Within DFT-r2SCAN, Li2Ni5Si3 (#166) is found to have a heat of formation of -0.48 eV/atom.

Within r2SCAN+rVV10, Li3Br3(ClO2)2 (C2) (remark: without LO-TO splitting) is found to have a highest optical phonon frequency at Γ of 824 cm^-1.

Rh3Ga2Ge5 (#217) was studied in DFT-r2SCAN, where its heat of formation equals -0.34 eV/atom.

Within DFT-PBEsol, alpha-Ta2C (P-3m1) (at 9 GPa) (remark: doubtful) is found to have an average v_F of 4.109 10⁵ m/s.